Pb2PaBr8 in C2/m / r2SCAN+rVV10 / depth of the opposite-spin VBM below the overall VBM 1.96 eV / spin splitting between the conduction band edges 0.21 eV
monoclinic PdTaF₆ in No. 12 / r2SCAN+rVV10 shifted to the HSE06 gap / direct-transition absorption onset at α = 1 × 10⁴ cm⁻¹ 3.45 eV / calculated offset of the absorption onset above the band gap 0.02 eV / direct-transition absorption onset at α = 10 × 10⁴ cm⁻¹ 4.61 eV / α_direct at λ = 589 nm 0.00 per μm / ideal solar conversion efficiency of a 0.5 micron thick PV cell without phonon-assisted absorption 0.4 %
orthorhombic SrMgIn₂ in No. 62 / r2SCAN / C44 30.7 GPa / C55 22.5 GPa / C66 34.1 GPa
CrSeS in P-3m1 / r2SCAN+SOC / orbital moment of Se for a-axis magnetisation 0.003 μB